First-principles data

Calculations on dicalcium silicate (space group P2_1/c, No. 14) (for T = 300 K) with DFT-r2SCAN yield a cutoff frequency for 50% of the phonon heat transport of 71 cm^-1 and a cutoff frequency for 90% of the phonon heat transport of 202 cm^-1.

With rev-vdW-DF2, we obtain for CsTmS2 (space group R-3m) (remark: 4f moments left out) a net magnetization of 0.00 μB per atom.

With r²SCAN+rVV10, we obtain for stibnite (antimony sulfide) a density-of-states mass of conduction electrons of 1.6 m₀, an effective DOS Nc (T = 300 K) of 4.9e+19 cm^-3, a gap to the next-higher conduction band of 0.00 eV, a mh of 1.0 m₀, a valence band DOS mass of 1.1 m₀ and an effective density of states in the valence band at 300 K of 3.1e+19 cm^-3.

With r²SCAN+rVV10, we obtain for Ca2SnBr6 (space group P-31m, No. 162) a formation enthalpy of -1.79 eV atom⁻¹.